First-principles data

| formula | symmetry | case | method | remark | result |
|---|---|---|---|---|---|
| P4_2/mnm RuO2(100) grown on I4/mmm TiAl3(112) | - | - | r2SCAN+rVV10 | - | separation work 5.25 J/m²; minimum atom–atom distance between film and substrate 1.77 Å; contact potential Vc 1.57 eV |
| SrZn2In2 | I4/mmm | - | r²SCAN | - | avg. Bader charge (Sr) 1.38 e; avg. Bader charge (Zn) -0.21 e; avg. Bader charge (In) -0.48 e |
| scheelite-type ScVO4 | - | neutral Va_O defect, O-rich | r²SCAN | - | unrelaxed formation energy E_f 5.38 eV; change in total magnetic moment 2 μ_B |
| P6_3/mmc MoSe2(0001) covered by R-3m MgCN2(01-12) | - | - | r2SCAN+rVV10 with HSE06 band edges | - | valence-band edge of MgCN2 above that of MoSe2 -0.79 eV; conduction-band edge of MgCN2 above that of MoSe2 2.84 eV |
| KU2Se6 | Immm | - | r2SCAN+rVV10 | - | interband imaginary permittivity ε″ at 0.5 eV 7.0; interband imaginary permittivity ε″ at 0.75 eV 7.8; interband imaginary permittivity ε″ at 1 eV 8.1; interband imaginary permittivity ε″ at 1.25 eV 5.1; interband imaginary permittivity ε″ at 1.5 eV 3.4; interband imaginary permittivity ε″ at 2 eV 4.3 |
| AgAl7 | Fmmm | - | r²SCAN | - | free-carrier plasma energy without interband screening 9.36 eV; lowest of the three principal unscreened plasma energies 8.87 eV; lowest bulk plasmon energy 15.67 eV; −ε1/ε2 at 633 nm 1.1; fraction of incident sunlight absorbed by an opaque specimen 13 %; T_lum (film thickness 10 nm) 9 % |
| CaRu4Sn6 | I-42m | - | r²SCAN | - | ρλ product along the least favorable axis 88.6 ×10⁻¹⁶ Ω m² |
| CaZnPb | P6_3mc | electrons | r2SCAN + SOC | The undoped crystal's own electrons and holes change the coefficient by 10 μV/K or more up to 10²¹ per cm³ at 300 K, up to 10²¹ at 600 K and up to 10²¹ at 900 K, and the second set's often at heavier doping and lower temperature too. Those values hang on the overlap, and on giving electrons and holes the same relaxation time. r2SCAN can close a real gap. HSE06 gives these bands no gap | maximum S²σ/τ at 300 K 9.7 ×10¹⁰ W/(m K² s); maximum S²σ/τ at 600 K 31 ×10¹⁰ W/(m K² s); maximum S²σ/τ at 900 K 57 ×10¹⁰ W/(m K² s) |